Calculated properties

BaRh3Zn2 (space group P6/mmm) by BEEF-vdW → cell volume (6 atoms) 114.3 Å³
GeHfO4 (space group F-43m) by revPBE → cell volume 633.6 Å³, number of formula units Z 4, volume per atom 26.40 Å³
Y3Sc3P2As3Sb (space group Cm) by PET-OMat-S (machine-learned potential) → cell volume 550.4 Å³, number of formula units Z 2, volume per atom 22.93 Å³
FeC6Ge2N6 (space group P-3) by r²SCAN+rVV10 (remark: doubtful: the cell's symmetry or starting geometry may have kept it from a lower structure) → cell volume (15 atoms) 234.0 Å³